Simulation summary

formula; symmetry; case; method; result
Cu2Al3; P-3m1; -; PET-OMat-S (machine-learned potential); min. optical phonon freq. at Γ (imag. as negative) 117.4 1/cm
NaSrGaO3; Pna21; -; r²SCAN; "density ρ 4.21 g/cm³; energy relative to competing phases -6 meV per atom; cohesive energy 4.74 eV per atom"
SrSi4O9; P-6c2; -; r²SCAN; "harmonic mean of the directional hole effective masses 2.001 m₀; maximum zone-centre vibrational frequency of the computational cell 1180 1/cm"
Ti5SnTe2; I4/mcm; (112) facet; r2SCAN+rVV10; surface energy γ 1.32 J/m²
MgZnO2; Pmc21; Mg diffusion via vacancies, ion charge: 2, path: the easiest; r2SCAN on a learned potential's paths; E_mig 1.19 eV
Ca3Ga9Al2; Immm; -; r²SCAN; "electric field gradient (EFG) V_zz at aluminum nuclei -0.89 ×10²¹ V/m²; (V_xx − V_yy)/V_zz at the Al site 0.81; unsigned quadrupole coupling constant (QCC) of Al 3.16 MHz; highest ν_NQR(Al) 0.862 MHz"
TiNb3Ga4; Pmm2; -; r²SCAN; heat of formation -0.44 eV per atom
BaSr3Np2N6; C2/m; -; r²SCAN; "E above hull 47 meV per atom; cohesive energy 4.93 eV per atom; density ρ 7.44 g/cm³; spin-orbit-corrected formation energy per atom -1.196 eV per atom"